DFT results

Na₂AgBi (No. 67) by r2SCAN+rVV10 => total spin moment per formula unit 0.00 μB
Pr3Lu2Au4 (P63/mcm) by r²SCAN (remark: 4f moments left out) => total spin moment per formula unit 0.00 μB
EuCa₆ (No. 148) by r²SCAN (remark: another spin order may be lower) => total spin moment per formula unit 8.06 μB
B2SeS (P-3m1) by r2SCAN+D4 => total spin moment per formula unit 0.00 μB
BaLaMn2O6 (P4/mmm) by r²SCAN => total spin moment per formula unit 7.0 μB
Mg2Cr2P2BrCl (Cmm2) by GGA-PBEsol (remark: another spin order may be lower) => total spin moment per formula unit 8.0 μB
Mg₃HgS₄ (No. 121) by HSE => total spin moment per formula unit 0.00 μB
CaTi₂O₅ (No. 12) by r²SCAN => total spin moment per formula unit 0.00 μB
RbCaIrH₆ (No. 216) by r²SCAN => total spin moment per formula unit 0.00 μB
Ti2Ru4SnSi (I41/amd) by r2SCAN+rVV10 => total spin moment per formula unit 0.00 μB
RhPtGa (No. 62) by r²SCAN => total spin moment per formula unit 0.00 μB
Li₃N (No. 191) by LDA => total spin moment per formula unit 0.00 μB
Mn₂CoPd (No. 123) by vdW-DF2 => total spin moment per formula unit 9.04 μB
IrO(AsO4) (Pnna) by r2SCAN+rVV10 => total spin moment per formula unit 0.25 μB
SnIrS₄ (No. 10) by r2SCAN+rVV10 => total spin moment per formula unit 0.00 μB
Ba₆SbP₃ (No. 122) by r²SCAN => total spin moment per formula unit 0.00 μB